Computed values

Sc6FeAg2 (space group Amm2), +0.8% biaxial strain in the (010) plane
functional: PBEsol
maximum distance from Fe to its first-shell neighbors: 2.821 Å
out-of-plane strain ε_⊥ for the (010) orientation: -1.135 %

Fe5MnPd2 (space group Pmmm), +1% biaxial strain in the (001) plane
functional: r²SCAN
maximum distance from Fe to its first-shell neighbors: 3.180 Å
out-of-plane strain ε_⊥ for the (001) orientation: -1.438 %

LiFeF4 (space group Cmmm), +0.8% uniaxial strain along [100]
functional: HSE06
maximum distance from Fe to its first-shell neighbors: 1.983 Å
average Poisson strain: -0.170 %